compound	space group	theory	remark	result
IrNi₃Ge₂Si₂	Pm	PET-OMat-S (machine-learned potential)	-	cell volume V (Z = 1) 108.6 Å³
Sr₄MgSiTe₂Se	P4/nmm	r²SCAN+rVV10	-	cell volume V (18 atoms) 576.4 Å³
FrHO	Cmc2₁	PET-MAD-S 1.6 (machine-learned potential)	doubtful: it relaxed to a cell whose proportions differ from the given one's by over 8%	cell volume V 236.0 Å³; number of atoms in the cell 12
Mg₂AgBr₅	Cmcm	PBE0-1/3	-	cell volume V 892.8 Å³; number of formula units Z 4
CuGaBr₄	C2	r²SCAN+D4	-	cell volume V (Z = 2) 341.5 Å³
KAuI₃	P2₁/c	r²SCAN+rVV10	-	cell volume V 754.8 Å³; number of atoms in the cell 20
Pt₅Cu₂Al₇	Cmmm	SOGGA	-	cell volume V (Z = 2) 386.9 Å³
K₂AgIn₃Se₆	C2/c	revPBE	-	cell volume V (Z = 8) 3210 Å³
15R-ZnS	-	Stillinger-Weber (force field)	-	cell volume V (hexagonal axes, Z = 15) 592.5 Å³; volume per atom 19.75 Å³
TaV2C2	C2/m	DFT (r2SCAN)	-	cell volume V (80 atoms) 888.0 Å³
CoCuRh₄O₈	F4̄3m	PET-OMat-S (machine-learned potential)	-	cell volume V (56 atoms) 632.6 Å³
Sc2InGaN4	P2/m	DFT (r2SCAN)	-	cell volume V 90.37 Å³; number of formula units Z 1
IrBiSb	P2₁/c	DFT (r2SCAN)	-	cell volume V (12 atoms) 284.9 Å³; volume per atom 23.74 Å³
Cs₂Cd₂AsP	P4mm	r²SCAN+rVV10	-	cell volume V 179.6 Å³; number of formula units Z 1
SrAl	R3̄m	BEEF-vdW	-	cell volume V (hexagonal axes) 442.6 Å³; number of formula units Z 6; volume per atom 36.88 Å³
ZnCPN	Fdd2	hybrid DFT (HSE06)	-	cell volume V 1192 Å³; number of formula units Z 16